According to GGA-PBEsol, NScZr3 (Pm-3m) has a unit cell volume of 92.10 Å³ and a number of formula units Z of 1.
According to PET-OMat-S (machine-learned potential), Nb6WFe (Amm2) has a unit cell volume (16 atoms) of 273.1 Å³.
According to r²SCAN, PdSrZn (P63/mmc) has a unit cell volume (Z = 2) of 143.7 Å³.
At the r²SCAN level, As2GaIn (P4/nmm) shows a unit cell volume of 176.5 Å³ and a number of formula units Z of 2.
According to LDA, BiF12K2Sb (Cmmm) has a unit cell volume of 498.3 Å³ and a number of atoms in the cell of 32.
At the vdW-DF2 level, AlBr3La2Y (P4/mmm) shows a unit cell volume (Z = 1) of 240.5 Å³.
According to r²SCAN, BH (Fmmm) has a unit cell volume of 115.2 Å³ and a number of atoms in the cell of 16.
According to PET-OMat-S (machine-learned potential), CuIr2Nb (I4/mmm) has a unit cell volume (Z = 2) of 118.3 Å³ and a volume per atom of 14.78 Å³.
According to GGA-PBEsol, AlB2InN4 (P3m1) has a unit cell volume of 73.57 Å³, a number of formula units Z of 1 and a volume per atom of 9.197 Å³.
According to rVV10, NbSTi (P4/nmm) has a unit cell volume of 104.1 Å³ and a number of formula units Z of 2.
At the r2SCAN+rVV10 level, Cl4I2ReTl2 (C2/m) shows a unit cell volume (18 atoms) of 538.0 Å³.
According to GGA-PBEsol, Nb4Co7Cu (P2/m) has a unit cell volume (Z = 1) of 148.4 Å³.
According to r²SCAN, Al8Ca3O16Pt (Cm) has a unit cell volume (Z = 2) of 581.8 Å³.
According to rigid-ion Morse (force field), O4SiSn (I41/a) has a unit cell volume of 243.5 Å³, a number of formula units Z of 4 and a volume per atom of 10.14 Å³.
At the GGA-PBE level, Ge2SSe (R-3m) shows a unit cell volume (hexagonal axes) of 255.3 Å³ and a number of formula units Z of 3.
According to GFN1-xTB (tight binding), CSi (P63/mmc) has a unit cell volume (Z = 2) of 38.25 Å³.